First-principles data

Sc<sub>2</sub>NaInSe<sub>4</sub> (P2/m) | r2SCAN | mean distance from the Na site to its 6 nearest neighbours 3.105 Å